First-principles data

1. KSi3As3 in Pbam: G0W0@r2SCAN calculated smallest vertical QP gap minus fundamental QP gap (G₀W₀ without e–h interaction) 0.05 eV
2. NaSrCrH₆ in F4̄3m: r2SCAN ΔE_hull 0.0 meV per atom, cohesive energy Ec 2.65 eV per atom, density 2.66 g/cc